Simulation summary

compound & space group & functional & result \\
\hline
C$_{10}$H$_{10}$CrO$_{5}$S & P-1, triclinic & r²SCAN+rVV10 & volume of the unit cell 602.6 Å³; number of formula units Z 2 \\
Ti$_{5}$Ge$_{3}$ & P6$_{3}$/mcm, hexagonal & DFT-HSE06 & volume of the unit cell (16 atoms) 254.2 Å³; volume per atom 15.89 Å³ \\
CaGaI$_{3}$ & C2/m, monoclinic & r²SCAN+rVV10 & volume of the unit cell (20 atoms) 786.4 Å³; volume per atom 39.32 Å³ \\
Ca2BiSbO6 & R-3 & DFT (LDA) & volume of the unit cell (hexagonal axes, 30 atoms) 407.2 Å³; volume per atom 13.57 Å³ \\
K$_{2}$Cu(CO$_{3}$)$_{2}$ & Fdd2, orthorhombic & r²SCAN+U & volume of the unit cell (Z = 8) 1233 Å³; volume per atom 14.01 Å³ \\
AgMnAuAsTe$_{4}$ & I-4, tetragonal & BEEF-vdW & volume of the unit cell (Z = 2) 526.0 Å³ \\
LiBC (lithium borocarbide) & P6$_{3}$/mmc, hexagonal & r²SCAN+rVV10 & volume of the unit cell (Z = 2) 45.30 Å³ \\
Ti6Ga2Se & Fm-3m & DFT-r2SCAN & volume of the unit cell 638.6 Å³; number of formula units Z 4 \\
Mg$_{3}$Ga$_{3}$N$_{5}$ & R3m, rhombohedral & DFT-HSE06 & volume of the unit cell (hexagonal axes, 33 atoms) 388.4 Å³ \\
FrV2Br6 & C2/m & r²SCAN+U+rVV10 & volume of the unit cell 642.1 Å³; number of atoms in the cell 18 \\
ZrSi$_{2}$ (zirconium disilicide) & P2$_{1}$/m, monoclinic & AM05 & volume of the unit cell 97.36 Å³; number of atoms in the cell 6 \\
Ag12Te5S2 & P1 & DFT-PBE & volume of the unit cell 447.1 Å³; number of formula units Z 1 \\